Task: estimate the MACE-MPA-0 (machine-learned potential) result for InSbTe$_2$ (R$\bar{3}$m).
Answer: conventional cell volume (hexagonal axes, Z = 3) 403.6 Å³

Q: What does r2SCAN-L give for the Nb-Pb compound Nb$_2$Pb (I4/mmm)?
A: The conventional cell volume is 120.3 Å³ and the number of formula units Z is 2.

Task: estimate the DFT-HSE06 result for calcium gold silicide (Ca$_2$AuSi) (Fm$\bar{3}$m).
Answer: conventional cell volume 377.1 Å³ and number of formula units Z 4

Q: What does DFT (LDA) give for 1T-PtS$_2$ (P$\bar{3}$m1) (remark: doubtful: it relaxed to a cell whose proportions differ from the given one's by over 8%)?
A: The conventional cell volume (Z = 1) is 49.47 Å³.

Task: estimate the DFT-PBE result for potassium thallium fluoride (KTlF$_3$) (Fm$\bar{3}$m).
Answer: conventional cell volume (40 atoms) 874.4 Å³

Q: What does DFT-r2SCAN give for ScBC (P6$_3$/mmc)?
A: The conventional cell volume (6 atoms) is 53.58 Å³.

Q: What does DFT-PBEsol give for ordered InP$_{0.25}$As$_{0.5}$Sb$_{0.25}$ (P$\bar{4}$m2)?
A: The conventional cell volume is 232.2 Å³ and the number of atoms in the cell is 8.

Q: What does DFT-r2SCAN give for lithium silver carbide (Li$_3$AgC$_4$) (R32)?
A: The conventional cell volume (hexagonal axes) is 317.3 Å³ and the number of atoms in the cell is 24.

Task: estimate the SevenNet-l3i5 (machine-learned potential) result for Mn2Fe4HgGe (R-3m) (remark: not the ground state; doubtful: it relaxed to a cell whose proportions differ from the given one's by over 8%).
Answer: conventional cell volume (hexagonal axes) 312.9 Å³ and number of atoms in the cell 24

Task: estimate the DFT-PBEsol result for potassium lead tin oxide (K$_2$PbSnO$_3$) (P2$_1$).
Answer: conventional cell volume 305.3 Å³ and number of atoms in the cell 14

Task: estimate the optB88-vdW result for barium strontium tungsten oxide (Ba$_2$SrWO$_6$) (Fm$\bar{3}$m).
Answer: conventional cell volume 650.3 Å³ and number of atoms in the cell 40

Q: What does r2SCAN+D4 give for CN$_2$S$_2$Cl$_2$ (Pbca)?
A: The conventional cell volume is 1087 Å³ and the number of atoms in the cell is 56.